Calculated properties

1. trigonal In₂La₃Ge [P-3m1, no. 164]: DFT-r2SCAN unscreened plasma frequency 3.00 eV, √⟨v_F²⟩ 4.77 ×10⁵ m/s, resistivity–mean free path product (ρλ) 28.4 ×10⁻¹⁶ Ω m², plasma frequency along the direction where it is lowest 2.90 eV, plasma frequency along the direction where it is highest 3.19 eV, ρ × λ (best axis) 27.3 ×10⁻¹⁶ Ω m²
2. Sr2Pt4As3 [I-4m2]: DFT-r2SCAN unscreened plasma frequency 3.05 eV, √⟨v_F²⟩ 3.61 ×10⁵ m/s, resistivity–mean free path product (ρλ) 22.9 ×10⁻¹⁶ Ω m², plasma frequency along the direction where it is lowest 1.66 eV, plasma frequency along the direction where it is highest 3.55 eV, ρ × λ (best axis) 17.2 ×10⁻¹⁶ Ω m²
3. rhombohedral AuIr₂RuLa₆ [R3, no. 146]: DFT-r2SCAN unscreened plasma frequency 2.11 eV, √⟨v_F²⟩ 2.74 ×10⁵ m/s, resistivity–mean free path product (ρλ) 32.8 ×10⁻¹⁶ Ω m², plasma frequency along the direction where it is lowest 2.04 eV, plasma frequency along the direction where it is highest 2.24 eV, ρ × λ (best axis) 31.6 ×10⁻¹⁶ Ω m²
4. monoclinic TaAg₂F₈ [C2/m, no. 12]: r2SCAN+rVV10 unscreened plasma frequency 1.62 eV, √⟨v_F²⟩ 3.66 ×10⁵ m/s, resistivity–mean free path product (ρλ) 68.2 ×10⁻¹⁶ Ω m², plasma frequency along the direction where it is lowest 0.03 eV, plasma frequency along the direction where it is highest 2.80 eV, ρ × λ (best axis) 22.8 ×10⁻¹⁶ Ω m²
5. orthorhombic AgTaZr₂ [Pmmm, no. 47]: DFT-r2SCAN unscreened plasma frequency 4.35 eV, √⟨v_F²⟩ 4.27 ×10⁵ m/s, resistivity–mean free path product (ρλ) 12.1 ×10⁻¹⁶ Ω m², plasma frequency along the direction where it is lowest 3.63 eV, plasma frequency along the direction where it is highest 5.12 eV, ρ × λ (best axis) 8.79 ×10⁻¹⁶ Ω m²
6. Ir11Zn6B6 [Pmmm]: DFT-r2SCAN unscreened plasma frequency 3.00 eV, √⟨v_F²⟩ 4.82 ×10⁵ m/s, resistivity–mean free path product (ρλ) 28.8 ×10⁻¹⁶ Ω m², plasma frequency along the direction where it is lowest 2.52 eV, plasma frequency along the direction where it is highest 3.78 eV, ρ × λ (best axis) 19.8 ×10⁻¹⁶ Ω m²
7. tetragonal ZnRuNiMn [P4mm, no. 99]: DFT-r2SCAN unscreened plasma frequency 3.91 eV, √⟨v_F²⟩ 3.31 ×10⁵ m/s, resistivity–mean free path product (ρλ) 12.6 ×10⁻¹⁶ Ω m², plasma frequency along the direction where it is lowest 2.94 eV, plasma frequency along the direction where it is highest 4.32 eV, ρ × λ (best axis) 10.6 ×10⁻¹⁶ Ω m²
8. rhombohedral InZn₄Se₅ [R3m, no. 160]: r2SCAN+rVV10 unscreened plasma frequency 0.50 eV, √⟨v_F²⟩ 1.49 ×10⁵ m/s, resistivity–mean free path product (ρλ) 352 ×10⁻¹⁶ Ω m², plasma frequency along the direction where it is lowest 0.17 eV, plasma frequency along the direction where it is highest 0.61 eV, ρ × λ (best axis) 241 ×10⁻¹⁶ Ω m²
9. monoclinic Pd₈Mn₂Sc [C2/m, no. 12]: DFT-r2SCAN unscreened plasma frequency 3.29 eV, √⟨v_F²⟩ 4.59 ×10⁵ m/s, resistivity–mean free path product (ρλ) 22.8 ×10⁻¹⁶ Ω m², plasma frequency along the direction where it is lowest 3.03 eV, plasma frequency along the direction where it is highest 3.74 eV, ρ × λ (best axis) 17.4 ×10⁻¹⁶ Ω m²
10. tetragonal RhNi₂Co [I4/mmm, no. 139]: DFT-r2SCAN unscreened plasma frequency 6.43 eV, √⟨v_F²⟩ 5.01 ×10⁵ m/s, resistivity–mean free path product (ρλ) 7.01 ×10⁻¹⁶ Ω m², plasma frequency along the direction where it is lowest 6.21 eV, plasma frequency along the direction where it is highest 6.54 eV, ρ × λ (best axis) 6.95 ×10⁻¹⁶ Ω m²
11. orthorhombic In₁₁Pt₆La₅ [Cmmm, no. 65]: DFT-r2SCAN unscreened plasma frequency 2.29 eV, √⟨v_F²⟩ 4.49 ×10⁵ m/s, resistivity–mean free path product (ρλ) 45.8 ×10⁻¹⁶ Ω m², plasma frequency along the direction where it is lowest 1.36 eV, plasma frequency along the direction where it is highest 3.38 eV, ρ × λ (best axis) 24.0 ×10⁻¹⁶ Ω m²
12. rhombohedral Pu₃YO₈ [R-3m, no. 166]: r2SCAN+U unscreened plasma frequency 1.11 eV, √⟨v_F²⟩ 1.43 ×10⁵ m/s, resistivity–mean free path product (ρλ) 60.1 ×10⁻¹⁶ Ω m², plasma frequency along the direction where it is lowest 0.90 eV, plasma frequency along the direction where it is highest 1.21 eV, ρ × λ (best axis) 52.1 ×10⁻¹⁶ Ω m²
13. Ba2Pd6PtSi [C2/m]: DFT-r2SCAN unscreened plasma frequency 2.40 eV, √⟨v_F²⟩ 4.25 ×10⁵ m/s, resistivity–mean free path product (ρλ) 39.1 ×10⁻¹⁶ Ω m², plasma frequency along the direction where it is lowest 2.05 eV, plasma frequency along the direction where it is highest 2.63 eV, ρ × λ (best axis) 32.7 ×10⁻¹⁶ Ω m²
14. monoclinic NbO₂ [C2/m, no. 12]: DFT-r2SCAN unscreened plasma frequency 0.47 eV, √⟨v_F²⟩ 1.02 ×10⁵ m/s, resistivity–mean free path product (ρλ) 241 ×10⁻¹⁶ Ω m², plasma frequency along the direction where it is lowest 0.32 eV, plasma frequency along the direction where it is highest 0.56 eV, ρ × λ (best axis) 182 ×10⁻¹⁶ Ω m²
15. orthorhombic MoIn₂BiO₈ [Cmmm, no. 65]: DFT-r2SCAN unscreened plasma frequency 2.88 eV, √⟨v_F²⟩ 5.74 ×10⁵ m/s, resistivity–mean free path product (ρλ) 35.9 ×10⁻¹⁶ Ω m², plasma frequency along the direction where it is lowest 0.11 eV, plasma frequency along the direction where it is highest 3.82 eV, ρ × λ (best axis) 23.3 ×10⁻¹⁶ Ω m²
16. hexagonal Al₃NiY₃Ge₂ [P-62m, no. 189]: DFT-r2SCAN unscreened plasma frequency 3.11 eV, √⟨v_F²⟩ 3.98 ×10⁵ m/s, resistivity–mean free path product (ρλ) 22.8 ×10⁻¹⁶ Ω m², plasma frequency along the direction where it is lowest 2.77 eV, plasma frequency along the direction where it is highest 3.27 eV, ρ × λ (best axis) 20.3 ×10⁻¹⁶ Ω m²